DFT results

Formula, Symmetry, System, Theory, Remark, Result
rhombohedral CsGeCl₃, -, -, r2SCAN0, -, calculated Eg (direct) 3.94 eV
MgNiIn₄, No. 140, -, r2SCAN, -, number of 3d electrons per nickel atom in filled states 8.9; mean energy of the filled nickel 3d states measured from the Fermi level -1.73 eV; number of 5s electrons per indium atom in filled states 1.2; mean energy of the filled indium 5s states measured from the Fermi level -5.23 eV; number of 5p electrons per indium atom in filled states 2.2; mean energy of the filled indium 5p states measured from the Fermi level -3.26 eV
AlF₃, No. 63, "point defect V_F, 8g site at (0.22, 0.73, 0.25)", r2SCAN with HSE06 band edges, -, FWHM at 300 K of the luminescence from hole capture by a centre of charge 0 1.08 eV
U₂Se₃S, No. 12, -, r2SCAN+rVV10, -, average volume per atom 27.8 Å3/atom
ZrSnF₆, No. 13, -, r2SCAN+rVV10, -, Zr-site Vzz -5.36 ×10²¹ V/m²; EFG asymmetry parameter η at the Zr site 0.11; modulus of the zirconium nuclear quadrupole coupling e²Qq/h 22.8 MHz; highest ν_NQR(Zr) 6.82 MHz; Sn-site Vzz -11.7 ×10²¹ V/m²; EFG asymmetry parameter η at the Sn site 0.27
HfZr₇, No. 187, -, r2SCAN, -, magnetic moment per atom 0.00 μB per atom
Cu3FeS4, P-43m, -, r2SCAN, -, formation energy -0.39 eV/atom
C16TeS2, P1, -, the RPA on formation and cohesion (on r2SCAN's orbitals), -, formation energy from exact exchange plus RPA correlation (EXX+RPA) 0.02 eV/atom; RPA cohesive energy 6.36 eV/atom
X1-Lu₂SiO₅, -, "point defect Al_Si, at the chemical potential limit most favorable to the defect", r2SCAN with HSE06 band edges, further charges may be stable, charge-state +1 formation energy (EF at the VB maximum) 2.25 eV; charge-state 0 formation energy (EF at the VB maximum) 1.66 eV; charge-state -1 formation energy (EF at the VB maximum) 3.15 eV
bixbyite Y₂O₃, -, point defect V_O, HSE06, -, ZPL position for hole capture by a center of charge +1 3.09 eV; reorganisation energy λ for hole capture by a centre of charge +1 1.05 eV; average phonon energy for hole capture in charge state +1 50 meV; lower bound on the electron–phonon coupling strength (Huang–Rhys S) for hole capture at defect charge +1 21.0; classical activation energy for non-radiative capture of a hole by the defect with charge +1 0.99 eV; vertical emission energy for radiative hole capture by the +1 state 2.04 eV
"largely disordered Ba₃Pt electrode on amorphous Al₂O₃, with 2 interfacial O atoms per nm²", -, -, r2SCAN with HSE06 band edges, a learned potential made the glass; doubtful, Schottky barrier height for holes 5.343 eV
MoS₂(0001) (P6₃/mmc) grown on InGaAs₂(112) (P4̄m2) [zincblende (110)], -, -, r2SCAN+rVV10 with HSE06 band edges, -, valence band offset (film relative to the substrate) -0.577 eV; conduction band offset (film relative to the substrate) 0.310 eV
YCu₆Ga₄, No. 187, -, r2SCAN, -, density of states at the Fermi level 0.31 per eV per atom
SrNa2S2, I4/mmm, on the lattice of SrAg2S2, HSE06+BSE, -, exciton binding energy (lowest direct state) 0.437 eV; n_BSE(589 nm) 2.415
Cs₆MnTe₄, No. 186, -, r2SCAN+rVV10, -, "unsigned on-site spin magnetic moment (Mn, w/ SOC) 4.43 μ_B; total spin mag. moment incl. SO coupling 5.00 μB per formula unit"
Hg₃ZrO₂F₆, No. 164, -, r2SCAN+rVV10, -, NN Zr–F separation 2.01 angstrom; NN Hg–O separation 2.06 angstrom
MnNi5, Cmmm, -, HSE06, -, frequency of the lowest Γ-point optical mode (negative values denote imaginary frequencies) 135.1 1/cm
La2RuPd, Amm2, -, r2SCAN, -, formation energy -0.52 eV/atom
Ta5Nb3N6, C2/m, -, HSE06, -, N(E) within ~0.4 eV of EF 0.271 states/eV per atom; shear modulus (VRH average) 184.0 GPa; Hill-averaged Young's modulus 466.0 GPa; VRH Poisson's ratio 0.267; polycrystalline longitudinal sound velocity 6.692 km s⁻¹; transverse wave speed cT in a polycrystalline solid 3.775 km s⁻¹
In4PAs3, Pm, -, r2SCAN0, -, calculated minimum vertical band gap 1.497 eV
Hf₃Cu₂, No. 139, at 4 GPa, HSE06, -, frequency of the lowest Γ-point optical mode (negative values denote imaginary frequencies) 87.41 1/cm
Fe-1212 (Sr₂YCu₂FeO₇), No. 46, -, HSE06, -, largest unsigned sphere-projected magnetic moment among iron sites 3.74 μ_B; largest unsigned sphere-projected magnetic moment among copper sites 0.68 μ_B; largest unsigned sphere-projected magnetic moment among oxygen sites 0.18 μ_B
VOF, No. 4, -, r2SCAN+U shifted to the HSE06 gap, -, calculated energy difference ΔE (absorption onset minus band gap) 0.08 eV; direct absorption edge (α = 10 μm⁻¹) 2.50 eV; α_direct at λ = 589 nm 0.00 per μm; maximum theoretical PV efficiency for a 0.5-micrometer-thick absorber (direct absorption only) 15.1 %
non-crystalline Ni₅₀Si₃₂Co₁₈, -, -, r2SCAN, a learned potential made the glass; some cells are partly ordered, "vibrational specific heat (harmonic, T = 100 K) 0.242 J/g·K; vibrational specific heat (harmonic, T = 150 K) 0.341 J/g·K; vibrational specific heat (harmonic, T = 200 K) 0.398 J/g·K; vibrational specific heat (harmonic, T = 250 K) 0.432 J/g·K; vibrational specific heat (harmonic, T = 300 K) 0.453 J/g·K; vibrational specific heat (harmonic, T = 400 K) 0.476 J/g·K"